formula, space group, functional, result
CdTe, "Pbca, no. 61", HSE06+D3, volume of the unit cell 1077 Å³; number of atoms in the cell 32; volume per atom 33.67 Å³
Ag2ZnAlTe4, Fmm2, r2SCAN, volume of the unit cell 966.6 Å³; number of formula units Z 4; volume per atom 30.21 Å³
Al2GaP3, "Imm2, no. 44", vdW-DF2, volume of the conventional unit cell 265.7 Å³; number of atoms in the cell 12
Cd2SeTe, "R3m, no. 160", OFR2, volume of the unit cell (hexagonal axes) 747.1 Å³; number of formula units Z 6
Ba4N2Br, R-3m, r²SCAN+rVV10, "cell volume V (hexagonal axes, Z = 3) 659.6 Å³"
YAs2P3, "P21/m, no. 11", r2SCAN, conventional cell volume 260.2 Å³; number of atoms in the cell 12
Ca6Bi2AsP, P21/c, r²SCAN+rVV10, unit cell volume 632.4 Å³; number of formula units Z 2; volume per atom 31.62 Å³
Re3CO, P-3m1, r2SCAN, volume of the unit cell (10 atoms) 119.0 Å³
Fe2SnSi, "Immm, no. 71", PBEsol, cell volume 100.1 Å³; number of atoms in the cell 8
Hf2TiSiO8, I-4m2, vdW-DF3-opt2, volume of the conventional unit cell 275.8 Å³; number of atoms in the cell 24; volume per atom 11.49 Å³
BaTe2, "I4/mcm, no. 140", PBE, conventional cell volume 477.7 Å³; number of atoms in the cell 12
WOS, "Cmmm, no. 65", PBEsol, unit cell volume (12 atoms) 169.1 Å³; volume per atom 14.09 Å³